DFT (r2SCAN) predicts that O12Ru2Sr6Zn (No. 12) has an elastic constant (C11) of 193 GPa, an elastic constant (C12) of 76.1 GPa, an elastic constant (C13) of 86.9 GPa, an elastic constant (C22) of 193 GPa, an elastic constant (C23) of 89.5 GPa and an elastic constant (C33) of 228 GPa.
HSE06 + SOC gives ScSiTe3 (No. 162) a undoped conductivity over relaxation time (a, 600 K) of 0.00086 ×10¹⁸ per Ω m s, a undoped conductivity over relaxation time (a, 900 K) of 0.035 ×10¹⁸ per Ω m s, a undoped conductivity over relaxation time (c, 600 K) of 0.00012 ×10¹⁸ per Ω m s and a undoped conductivity over relaxation time (c, 900 K) of 0.0061 ×10¹⁸ per Ω m s.
HSEsol predicts that B3Ca4LaO10 (No. 8) has a bulk modulus of 106 GPa.
DFT-LDA predicts that AgRbS3 (No. 15) has a hole mass (harmonic mean over directions) of 2.154 m_e.
DFT (r2SCAN) gives a thin film exposing the (100) face of F6MnNaRb2 (about 12 Å thick, with Cl for the outermost F) a theoretical band gap of 0.91 eV.
DFT (r2SCAN) predicts that Ag2LaNi (No. 63) has a permittivity at 633 nm (ε1) of -0.28 and a permittivity at 633 nm (ε2) of 18.
DFT (r2SCAN) gives BaCmF5 (No. 15) a largest spin moment within a sphere of 6.45 μB.
r²SCAN+rVV10 predicts that ordered Cd0.8Zn0.2Te (No. 82) has a density of 5.76 g/cm³, an energy above competing phases of 2 meV/atom and a cohesive energy of 2.45 eV/atom.
DFT (r2SCAN) predicts that GaMoTi (No. 139) has an interband ε2 (3 eV) of 17 and an interband ε2 (5 eV) of 9.7.
hybrid DFT (HSE06) predicts that BaZrGe3O9 (P-6c2) has a theoretical least direct gap of 5.72 eV and a theoretical band gap with spin-orbit coupling of 5.61 eV.
DFT (r2SCAN) gives interstitial F in monoclinic HfO2 (P21/c) (remark: the host may rearrange around F_i(0); F_i can rearrange into a lower defect) a transition level above valence band (0/-1) of 0.61 eV.
HISS+SOC gives a (100) slab of ordered In0.8Ga0.2P0.8As0.2 (No. 119) (8.2 Å film) (remark: doubtful: it includes the strain energy of another functional's geometry) a surface energy of 0.74 J/m2.
r²SCAN+rVV10 gives Immm LiC(101) on Fd-3m Ge(110) a work of separation of 0.59 J/m², a shortest distance across of 1.99 Å and an interface dipole of -1.31 eV.
hybrid DFT (HSE06) gives Ba2InSe5Sm (No. 36) an electronic permittivity of 5.99, a refractive index of 2.45, a birefringence of 0.090, a reflectance below the gap of 0.176 and an electronic polarisability of 40.4 Å³ per formula unit.
PET-OMAD-S (machine-learned potential) gives Ba2GeAl (R3m) a formation energy of -0.40 eV/atom.
DFT (r2SCAN) predicts that CrHfN (P4/nmm) (remark: The state that began with all its spins parallel has moments of quite other sizes, and lies 208 meV per spin above this order in r2SCAN, which is far less than in the model. So its spins don't follow the model, and none of these values can be relied on) has a Neel temperature of 810 K, a mean field temperature of 1630 K, a Curie Weiss temperature of -2080 K, a magnon bandwidth of 454 meV, a fastest magnon speed of 93 km/s and a slowest magnon speed of 66 km/s.